BaSr3O8 (Pmm2), +2.25% shear strain between [001] and [100]; r²SCAN; computed band gap: 2.80 eV
ZnV3O8 (C2/c); r2SCAN+U; computed band gap: 1.57 eV
PrIn2Cl5 (Pnma); HSE (remark: 4f levels left out); computed band gap: 3.16 eV
CuMn2O4 (Imma); HSE; computed band gap: 0.26 eV